DFT results

| Crystal | Symmetry | experiment | Theory | Result |
|---|---|---|---|---|
| NaAg2TeCl8 | P2/m, no. 10 | - | r2SCAN+rVV10 | E_above_hull 50 meV per atom; cohesive energy (E_coh) 2.61 eV atom⁻¹; DOS(EF) 0.22 per eV per atom; bare Sommerfeld coefficient 6.1 mJ/(mol K²); theoretical density 3.57 g/cm^3; ΔHf (incl. SOC) -0.904 eV atom⁻¹ |
| ZrTi2Rh2In3 | Amm2, no. 38 | - | r²SCAN | E_above_hull 22 meV per atom; cohesive energy (E_coh) 4.72 eV atom⁻¹; DOS(EF) 0.37 per eV per atom; bare Sommerfeld coefficient 6.96 mJ/(mol K²); theoretical density 8.29 g/cm^3 |
| YCoSiN | P4/nmm, no. 129 | - | r²SCAN | E_above_hull 44 meV per atom; cohesive energy (E_coh) 5.75 eV atom⁻¹; DOS(EF) 0.45 per eV per atom; bare Sommerfeld coefficient 4.28 mJ/(mol K²); theoretical density 5.85 g/cm^3 |
| V5WMo4 | P4/mmm | - | r²SCAN | E_above_hull 3 meV per atom; cohesive energy (E_coh) 5.50 eV atom⁻¹; DOS(EF) 0.65 per eV per atom; bare Sommerfeld coefficient 15.4 mJ/(mol K²); theoretical density 9.54 g/cm^3; ΔHf (incl. SOC) -0.116 eV atom⁻¹ |
| ScCoAl | P-62m, no. 189 | - | r²SCAN | E_above_hull 70 meV per atom; cohesive energy (E_coh) 4.52 eV atom⁻¹; DOS(EF) 0.55 per eV per atom; bare Sommerfeld coefficient 3.90 mJ/(mol K²); theoretical density 4.64 g/cm^3 |
| WNi12Ga3 | P4/mmm, no. 123 | - | r²SCAN | E_above_hull 0.0 meV per atom; cohesive energy (E_coh) 4.76 eV atom⁻¹; DOS(EF) 0.35 per eV per atom; bare Sommerfeld coefficient 13.3 mJ/(mol K²); theoretical density 10.17 g/cm^3; ΔHf (incl. SOC) -0.235 eV atom⁻¹ |
| NbZn4 | Imma, no. 74 | - | r²SCAN | E_above_hull 69 meV per atom; cohesive energy (E_coh) 2.56 eV atom⁻¹; DOS(EF) 0.40 per eV per atom; bare Sommerfeld coefficient 4.70 mJ/(mol K²); theoretical density 7.95 g/cm^3 |
| YMg5Ni | Cmcm, no. 63 | - | r²SCAN | E_above_hull 0.0 meV per atom; cohesive energy (E_coh) 2.60 eV atom⁻¹; DOS(EF) 0.47 per eV per atom; bare Sommerfeld coefficient 7.84 mJ/(mol K²); theoretical density 2.99 g/cm^3 |
| Rb2Ni2ZrSe4 | P-1, no. 2 | - | r²SCAN | E_above_hull 55 meV per atom; cohesive energy (E_coh) 4.05 eV atom⁻¹; DOS(EF) 0.05 per eV per atom; bare Sommerfeld coefficient 0.99 mJ/(mol K²); theoretical density 5.30 g/cm^3 |
| Rb3LiSc2Cl9 | P-3m1, no. 164 | - | r2SCAN+rVV10 | E_above_hull 17 meV per atom; cohesive energy (E_coh) 4.00 eV atom⁻¹; DOS(EF) 0.29 per eV per atom; bare Sommerfeld coefficient 10.5 mJ/(mol K²); theoretical density 2.91 g/cm^3 |
| SrMg11Ag | C2/m, no. 12 | - | r²SCAN | E_above_hull 9 meV per atom; cohesive energy (E_coh) 1.88 eV atom⁻¹; DOS(EF) 0.48 per eV per atom; bare Sommerfeld coefficient 14.7 mJ/(mol K²); theoretical density 2.47 g/cm^3 |
| La5Pd5Pt2 | C2/m, no. 12 | - | r²SCAN | E_above_hull 78 meV per atom; cohesive energy (E_coh) 5.23 eV atom⁻¹; DOS(EF) 0.63 per eV per atom; bare Sommerfeld coefficient 17.9 mJ/(mol K²); theoretical density 9.31 g/cm^3; ΔHf (incl. SOC) -0.917 eV atom⁻¹ |
| Mg6Ga5Sn | Cmmm, no. 65 | - | r²SCAN | E_above_hull 74 meV per atom; cohesive energy (E_coh) 2.42 eV atom⁻¹; DOS(EF) 0.34 per eV per atom; bare Sommerfeld coefficient 9.5 mJ/(mol K²); theoretical density 4.40 g/cm^3; ΔHf (incl. SOC) -0.114 eV atom⁻¹ |
| Sc2Ni2Al | Immm, no. 71 | - | r²SCAN | E_above_hull 0.0 meV per atom; cohesive energy (E_coh) 4.78 eV atom⁻¹; DOS(EF) 0.60 per eV per atom; bare Sommerfeld coefficient 7.10 mJ/(mol K²); theoretical density 4.87 g/cm^3 |
| Cs2Rh3O6 | C2/m, no. 12 | - | r²SCAN | E_above_hull 78 meV per atom; cohesive energy (E_coh) 4.27 eV atom⁻¹; DOS(EF) 0.27 per eV per atom; bare Sommerfeld coefficient 7.0 mJ/(mol K²); theoretical density 6.51 g/cm^3 |
| barium iridate (BaIrO3) | R-3m, no. 166 | BaIrO3 (3C): Sommerfeld coefficient 6.85 mJ/(mol K²) (low-temperature specific heat); BaIrO3 (9R, C2/m): density 8.84 g/cm³ (crystallographic density) | r²SCAN | E_above_hull 17 meV per atom; cohesive energy (E_coh) 5.35 eV atom⁻¹; DOS(EF) 0.39 per eV per atom; bare Sommerfeld coefficient 4.65 mJ/(mol K²); theoretical density 8.94 g/cm^3; ΔHf (incl. SOC) -1.829 eV atom⁻¹ |